Computed values

Formula, Space group, Theory, Onset of direct absorption at 1 per μm [eV], Calculated onset above band gap [eV], Onset of direct absorption at 10 per μm [eV], Direct absorption at 589 nm [per μm], Efficiency of an ideal solar cell 0.5 μm thick by direct absorption [%]
juangodoyite Na2Cu(CO3)2, -, r2SCAN shifted to the HSE06 gap, 4.38, 0.65, 4.51, 0.00, 0.0
C6H14N4, "C2/c, No. 15", r2SCAN+rVV10 shifted to the HSE06 gap, 4.29, 0.07, 4.30, 0.00, 0.0
Cs3Rb2NpO6, C2/m, r2SCAN shifted to the HSE06 gap with spin–orbit coupling, 3.43, 0.49, 4.60, 0.00, 2.3
C15H13BrN2, "P-1, No. 2", r2SCAN+rVV10 shifted to the HSE06 gap, 3.97, 0.03, 4.02, 0.00, 0.0
Li(NH3)BH4, Pnma, r2SCAN+rVV10 shifted to the HSE06 gap, 7.42, 0.04, 8.23, 0.00, 0.0
ordered Ba0.8Ca0.2Se, "R-3m, No. 166", r2SCAN+rVV10 shifted to the HSE06 gap, 3.11, 0.39, 3.27, 0.00, 2.9
B8P4Br6, "P-1, No. 2", r2SCAN+rVV10 shifted to the HSE06 gap, 4.42, 0.23, 4.70, 0.00, 0.0
C7H12ClO6P, "P-1, No. 2", r2SCAN+rVV10 shifted to the HSE06 gap, 5.40, 0.10, 5.50, 0.00, 0.0
PbTe5O11, C2/c, r2SCAN shifted to the HSE06 gap, 4.36, 0.00, 4.69, 0.00, 0.0
CsSrCuBr4, P21/m, r2SCAN+rVV10 shifted to the HSE06 gap, 4.36, 0.30, 5.48, 0.00, 0.0
usovite-type Ba2CaCuV2F14, -, r2SCAN+U shifted to the HSE06 gap, 3.30, 0.00, 3.37, 0.00, 1.2
Tl2MnBrCl3, "Immm, No. 71", r2SCAN+U+rVV10 shifted to the HSE06 gap, 4.53, 0.33, 4.93, 0.00, 0.0
K2PtO2, "Immm, No. 71", r2SCAN shifted to the HSE06 gap, 4.36, 0.81, 4.72, 0.00, 0.1
ZnTiO3 (zinc metatitanate), "R-3c, No. 167", r2SCAN shifted to the HSE06 gap, 4.07, 0.07, 4.23, 0.00, 0.0
Ca10(PO4)6Te, "P-3, No. 147", r2SCAN shifted to the HSE06 gap, 5.26, 0.62, 5.34, 0.00, 0.0
Cs2LiRhBr6, "P-3m1, No. 164", r2SCAN+rVV10 shifted to the HSE06 gap, 3.11, 0.20, 3.85, 0.00, 3.5
Rb2Li2HfO4, C2/m, r2SCAN shifted to the HSE06 gap, 5.67, 0.29, 6.52, 0.00, 0.0
Li2ZnI4 (lithium zinc iodide), "Pnma, No. 62", r2SCAN shifted to the HSE06 gap with spin–orbit coupling, 4.09, 0.12, 4.73, 0.00, 0.0
Cs2IrOCl5, "Cmcm, No. 63", r2SCAN+rVV10 shifted to the HSE06 gap, 2.94, 0.11, 3.84, 0.00, 4.3
YMoF6, "R-3, No. 148", r2SCAN+U shifted to the HSE06 gap, 4.75, 0.11, 5.95, 0.00, 0.0
Ra(BF4)Cl, "Pmn21, No. 31", r2SCAN shifted to the HSE06 gap, 7.19, 0.14, 8.46, 0.00, 0.0
Cs2Y2US6, "C2/m, No. 12", r2SCAN+rVV10 shifted to the HSE06 gap, 2.90, 0.06, 4.60, 0.00, 3.0
Na6H5F, "C2/m, No. 12", r2SCAN shifted to the HSE06 gap, 5.61, 0.38, 5.75, 0.00, 0.0
C12H9Cl2N5OZn2, C2/c, r2SCAN+rVV10 shifted to the HSE06 gap, 4.29, 0.07, 4.67, 0.00, 0.0